Computed values

[r²SCAN] Na2Cu2MnTe4 [C2/m]: E_hull = 33 meV atom⁻¹, cohesive energy Ec = 3.01 eV/atom, D(EF) = 0.44 per eV per atom, Sommerfeld constant without mass enhancement = 9.36 mJ/(mol K²), density = 5.47 g/cm^3, E_form (SOC) = -0.538 eV/atom
[r²SCAN] InCu3Pd12 [P4/mmm]: E_hull = 18 meV atom⁻¹, cohesive energy Ec = 4.11 eV/atom, D(EF) = 0.99 per eV per atom, Sommerfeld constant without mass enhancement = 37.4 mJ/(mol K²), density = 11.26 g/cm^3
[r2SCAN+rVV10] PdZrTe3 [P21/m]: E_hull = 87 meV atom⁻¹, cohesive energy Ec = 4.28 eV/atom, D(EF) = 0.62 per eV per atom, Sommerfeld constant without mass enhancement = 7.25 mJ/(mol K²), density = 7.03 g/cm^3, E_form (SOC) = -0.695 eV/atom
[r²SCAN] Nb5Mo4Fe [P4/mmm]: E_hull = 33 meV atom⁻¹, cohesive energy Ec = 6.01 eV/atom, D(EF) = 0.66 per eV per atom, Sommerfeld constant without mass enhancement = 15.5 mJ/(mol K²), density = 9.19 g/cm^3
[r²SCAN] TiYAsO [P4/nmm]: E_hull = 110 meV atom⁻¹, cohesive energy Ec = 5.86 eV/atom, D(EF) = 0.47 per eV per atom, Sommerfeld constant without mass enhancement = 4.40 mJ/(mol K²), density = 5.42 g/cm^3
[r²SCAN] GaAgBa [P2_13]: E_hull = 48 meV atom⁻¹, cohesive energy Ec = 2.97 eV/atom, D(EF) = 0.24 per eV per atom, Sommerfeld constant without mass enhancement = 1.71 mJ/(mol K²), density = 6.02 g/cm^3
[r²SCAN] Cu12Zr [I4/mmm]: E_hull = 53 meV atom⁻¹, cohesive energy Ec = 4.04 eV/atom, D(EF) = 0.40 per eV per atom, Sommerfeld constant without mass enhancement = 12.3 mJ/(mol K²), density = 8.72 g/cm^3
[r²SCAN] TlCuMnTeSe2 [P21/m]: E_hull = 52 meV atom⁻¹, cohesive energy Ec = 3.20 eV/atom, D(EF) = 0.36 per eV per atom, Sommerfeld constant without mass enhancement = 5.10 mJ/(mol K²), density = 6.97 g/cm^3, E_form (SOC) = -0.427 eV/atom
[r2SCAN+rVV10] MnSnSe4 [C2/m]: E_hull = 41 meV atom⁻¹, cohesive energy Ec = 3.48 eV/atom, D(EF) = 0.12 per eV per atom, Sommerfeld constant without mass enhancement = 1.68 mJ/(mol K²), density = 5.69 g/cm^3, E_form (SOC) = -0.521 eV/atom
[r²SCAN] Pd6Si [Cmcm]: E_hull = 44 meV atom⁻¹, cohesive energy Ec = 4.49 eV/atom, D(EF) = 0.45 per eV per atom, Sommerfeld constant without mass enhancement = 7.42 mJ/(mol K²), density = 10.71 g/cm^3
[r²SCAN] ZnNiV [Pmmn]: E_hull = 55 meV atom⁻¹, cohesive energy Ec = 3.75 eV/atom, D(EF) = 0.63 per eV per atom, Sommerfeld constant without mass enhancement = 4.47 mJ/(mol K²), density = 7.83 g/cm^3
[r²SCAN] Mg8In2Ga3 [Cmmm]: E_hull = 81 meV atom⁻¹, cohesive energy Ec = 2.15 eV/atom, D(EF) = 0.39 per eV per atom, Sommerfeld constant without mass enhancement = 11.8 mJ/(mol K²), density = 3.52 g/cm^3
[r²SCAN] GaIn2Pd2Ba [P4/mmm]: E_hull = 98 meV atom⁻¹, cohesive energy Ec = 3.56 eV/atom, D(EF) = 0.37 per eV per atom, Sommerfeld constant without mass enhancement = 5.22 mJ/(mol K²), density = 7.38 g/cm^3
[r²SCAN] Ga4InRh5 [P4/mmm]: E_hull = 0.0 meV atom⁻¹, cohesive energy Ec = 4.79 eV/atom, D(EF) = 0.26 per eV per atom, Sommerfeld constant without mass enhancement = 6.2 mJ/(mol K²), density = 10.67 g/cm^3
[r²SCAN] Pd5IrTi6 [Immm]: E_hull = 26 meV atom⁻¹, cohesive energy Ec = 5.25 eV/atom, D(EF) = 0.75 per eV per atom, Sommerfeld constant without mass enhancement = 21.2 mJ/(mol K²), density = 9.12 g/cm^3, E_form (SOC) = -0.609 eV/atom
[r²SCAN] Ti2Te [Pnnm]: E_hull = 68 meV atom⁻¹, cohesive energy Ec = 4.40 eV/atom, D(EF) = 0.64 per eV per atom, Sommerfeld constant without mass enhancement = 4.53 mJ/(mol K²), density = 6.41 g/cm^3, E_form (SOC) = -0.516 eV/atom